PdSbF6 (Fm-3m, No. 225); DFT-r2SCAN; convex hull distance ΔE_hull: 96 meV per atom; cohesive energy per atom: 3.51 eV/atom; density of states at the Fermi energy: 0.14 per eV per atom; band-structure Sommerfeld coefficient γ_band: 2.56 mJ/(mol K²); theoretical density: 3.83 g/cm³; formation energy per atom including spin-orbit coupling: -2.011 eV/atom
ScZrCoPt (F-43m, No. 216); DFT-r2SCAN; convex hull distance ΔE_hull: 70 meV per atom; cohesive energy per atom: 5.78 eV/atom; density of states at the Fermi energy: 0.57 per eV per atom; band-structure Sommerfeld coefficient γ_band: 5.36 mJ/(mol K²); theoretical density: 9.33 g/cm³; formation energy per atom including spin-orbit coupling: -0.748 eV/atom
ScFeRu4Ga2 (P4/mmm, No. 123); DFT-r2SCAN; convex hull distance ΔE_hull: 0.0 meV per atom; cohesive energy per atom: 5.33 eV/atom; density of states at the Fermi energy: 0.75 per eV per atom; band-structure Sommerfeld coefficient γ_band: 14.24 mJ/(mol K²); theoretical density: 9.59 g/cm³
Ti8C3N3S2 (P-3m1, No. 164); DFT-r2SCAN; convex hull distance ΔE_hull: 73 meV per atom; cohesive energy per atom: 6.54 eV/atom; density of states at the Fermi energy: 0.29 per eV per atom; band-structure Sommerfeld coefficient γ_band: 11.0 mJ/(mol K²); theoretical density: 4.96 g/cm³
MgIn4Bi2 (Cmmm, No. 65); r2SCAN+rVV10; convex hull distance ΔE_hull: 85 meV per atom; cohesive energy per atom: 2.50 eV/atom; density of states at the Fermi energy: 0.47 per eV per atom; band-structure Sommerfeld coefficient γ_band: 7.84 mJ/(mol K²); theoretical density: 7.63 g/cm³; formation energy per atom including spin-orbit coupling: -0.008 eV/atom
La6IrIn3 (Pnnm, No. 58); DFT-r2SCAN; convex hull distance ΔE_hull: 73 meV per atom; cohesive energy per atom: 4.35 eV/atom; density of states at the Fermi energy: 0.73 per eV per atom; band-structure Sommerfeld coefficient γ_band: 17.1 mJ/(mol K²); theoretical density: 7.21 g/cm³; formation energy per atom including spin-orbit coupling: -0.561 eV/atom
Mg2CuAu4In (R-3m, No. 166); DFT-r2SCAN; convex hull distance ΔE_hull: 32 meV per atom; cohesive energy per atom: 3.30 eV/atom; density of states at the Fermi energy: 0.25 per eV per atom; band-structure Sommerfeld coefficient γ_band: 4.80 mJ/(mol K²); theoretical density: 12.24 g/cm³; formation energy per atom including spin-orbit coupling: -0.377 eV/atom
Sc2Ru4Ga3 (C2/m, No. 12); DFT-r2SCAN; convex hull distance ΔE_hull: 43 meV per atom; cohesive energy per atom: 5.14 eV/atom; density of states at the Fermi energy: 0.35 per eV per atom; band-structure Sommerfeld coefficient γ_band: 7.38 mJ/(mol K²); theoretical density: 8.58 g/cm³
Ba2PdOsO6 (C2/m, No. 12); DFT-r2SCAN; convex hull distance ΔE_hull: 47 meV per atom; cohesive energy per atom: 5.21 eV/atom; density of states at the Fermi energy: 0.06 per eV per atom; band-structure Sommerfeld coefficient γ_band: 1.4 mJ/(mol K²); theoretical density: 7.52 g/cm³; formation energy per atom including spin-orbit coupling: -1.882 eV/atom
Mg3Ag4 (R-3); DFT-r2SCAN; convex hull distance ΔE_hull: 12 meV per atom; cohesive energy per atom: 2.55 eV/atom; density of states at the Fermi energy: 0.26 per eV per atom; band-structure Sommerfeld coefficient γ_band: 4.34 mJ/(mol K²); theoretical density: 6.70 g/cm³
TiCrAlC (P63mc, No. 186); DFT-r2SCAN; convex hull distance ΔE_hull: 159 meV per atom; cohesive energy per atom: 5.29 eV/atom; density of states at the Fermi energy: 0.42 per eV per atom; band-structure Sommerfeld coefficient γ_band: 3.92 mJ/(mol K²); theoretical density: 4.62 g/cm³
CuFeCrSe4 (P4122, No. 91); DFT-r2SCAN; convex hull distance ΔE_hull: 41 meV per atom; cohesive energy per atom: 3.66 eV/atom; density of states at the Fermi energy: 0.21 per eV per atom; band-structure Sommerfeld coefficient γ_band: 3.50 mJ/(mol K²); theoretical density: 5.94 g/cm³
Er5Sb3 (Pnma); r2SCAN+rVV10 (remark: 4f levels left out); convex hull distance ΔE_hull: 0.0 meV per atom; density of states at the Fermi energy: 0.63 per eV per atom; band-structure Sommerfeld coefficient γ_band: 11.92 mJ/(mol K²); theoretical density: 9.36 g/cm³; formation energy per atom including spin-orbit coupling: -1.064 eV/atom
Zr10GaSb6 (P-31m, No. 162); DFT-r2SCAN; convex hull distance ΔE_hull: 1 meV per atom; cohesive energy per atom: 5.25 eV/atom; density of states at the Fermi energy: 0.49 per eV per atom; band-structure Sommerfeld coefficient γ_band: 19.7 mJ/(mol K²); theoretical density: 7.67 g/cm³; formation energy per atom including spin-orbit coupling: -0.834 eV/atom
Ti2NbGa (Cmcm, No. 63); DFT-r2SCAN; convex hull distance ΔE_hull: 0.0 meV per atom; cohesive energy per atom: 5.02 eV/atom; density of states at the Fermi energy: 0.78 per eV per atom; band-structure Sommerfeld coefficient γ_band: 7.32 mJ/(mol K²); theoretical density: 6.55 g/cm³
Fe2CoNi3 (Cmmm); DFT-r2SCAN; convex hull distance ΔE_hull: 53 meV per atom; cohesive energy per atom: 4.78 eV/atom; density of states at the Fermi energy: 0.49 per eV per atom; band-structure Sommerfeld coefficient γ_band: 7.02 mJ/(mol K²); theoretical density: 8.72 g/cm³